When HfCo3B (#221) is calculated with HISS, the wavenumber of the lowest-lying optical phonon at the Brillouin zone centre (negative if imaginary) is 147.2 cm⁻¹.
When ScBi2Se4 (#166) is calculated with GFN1-xTB (tight binding) (remark: doubtful: it relaxed to a cell whose proportions differ from the given one's by over 8%), the modulus of rigidity (Hill average) is 15.61 GPa, the isotropic Young's modulus in the Voigt–Reuss–Hill (VRH) scheme is 41.49 GPa, the C11 is 79.84 GPa, the C12 is 34.30 GPa, the C13 is 26.03 GPa and the C33 is 47.79 GPa.